First-principles data

r2SCAN+U run on Na3Mn3GeO8 in #12 finished: magnetic moment = 4.00 μB/formula unit
r2SCAN+U run on Tl2Cu3(SeO3)6 in #2 finished: net moment = 0.00 μB/formula unit